Calculations on Bi1 Nb1 O12 Pb4 Sc2 (space group Pmm2, orthorhombic) with DFT (PBEsol) yield a volume of the unit cell of 280.8 Å³ and a number of atoms in the cell of 20.
Calculations on Co16 Fe1 Ru3 Zr4 (space group P-43m, cubic) with r2SCAN meta-GGA yield a volume of the unit cell of 309.3 Å³, a number of formula units Z of 1 and a volume per atom of 12.89 Å³.